Zr6TiRh5 (space group Immm) / r²SCAN+SOC / magnetic polarization J (spin only) 0.14 T
VO(AsO4) (space group P2_1/c) / r²SCAN+rVV10 / G 24 GPa / elastic modulus 60 GPa
CsEuO2 (space group P6_3/mmc) / r2SCAN / O NQCC (absolute value) 0.850 MHz / highest-frequency O NQR line 0.255 MHz
CoNiSi (space group Pnma) / r2SCAN / ρλ figure of merit along the worst transport axis 17.1 ×10⁻¹⁶ Ω m² / transport spin polarisation 57 %
Mg(IO3)2 (space group P21) / r2SCAN (remark: signs depend on the cell's orientation) / e14 0.09 C m⁻² / e16 0.69 C m⁻² / e21 0.70 C m⁻² / e22 1.00 C m⁻² / e23 0.82 C m⁻² / e25 0.07 C m⁻²
LaTaNbRu2 (space group I-4m2), 99Ru Mössbauer spectrum / r2SCAN / Ru isomer shift relative to Ru metal 0.40 mm/s / signed quadrupole coupling constant (QCC) of Ru -0.75 mm/s / Ru-site V_zz -9.71 ×10²¹ V/m² / EFG asymmetry parameter η at the Ru site 0.09
C9H5N (space group P-1) / rVV10 / harmonic average of the effective mass of holes over crystal directions 2.866 m0
Sc3SnN (space group Pm-3m) / r2SCAN / number of electrons in occupied 3d states per Sc atom 1.8 / occupied Sc 3d band center relative to the Fermi level -2.57 eV / number of electrons in occupied 5s states per Sn atom 1.4 / occupied Sn 5s band center relative to the Fermi level -8.58 eV / number of electrons in occupied 5p states per Sn atom 3.4 / occupied Sn 5p band center relative to the Fermi level -3.12 eV
Mo2FeB2 (space group P4/mbm) / r2SCAN / ρλ figure of merit along the worst transport axis 14.0 ×10⁻¹⁶ Ω m²
As4Te3 (space group R-3m) / PBEsol / N(E) within ~0.2 eV of E_F 0.106 states/eV per atom
SrAuGa3 (space group I4mm) / r2SCAN / ρλ figure of merit along the worst transport axis 17.5 ×10⁻¹⁶ Ω m²
Pd4Cu3Zn (space group I4/mmm) / r2SCAN / optical reflectivity R at 450 nm 56 % / optical reflectivity R at 550 nm 61 % / optical reflectivity R at 633 nm 63 % / optical reflectivity R at 650 nm 63 %
PbU2S5 (space group P2_1/c) / r2SCAN / elastic stiffness constant C44 27.8 GPa / elastic stiffness constant C55 33.5 GPa / elastic stiffness constant C66 32.6 GPa / elastic stiffness constant C15 4.9 GPa / elastic stiffness constant C25 0.6 GPa / elastic stiffness constant C35 -0.6 GPa
TlBa3IrO6 (space group R-3c) / r2SCAN / O-site V_zz -8.06 ×10²¹ V/m² / EFG asymmetry parameter η at the O site 0.63 / O NQCC (absolute value) 4.99 MHz / highest-frequency O NQR line 1.40 MHz
RbBaF6 (space group Pm-3) / r2SCAN / E_f -2.37 eV/atom
RbLiRe2O8 (space group C2/m) / r2SCAN / Li NQCC (absolute value) 0.266 MHz / highest-frequency Li NQR line 0.134 MHz / Re-site V_zz 7.66 ×10²¹ V/m² / EFG asymmetry parameter η at the Re site 0.62 / Re NQCC (absolute value) 359 MHz / highest-frequency Re NQR line 101 MHz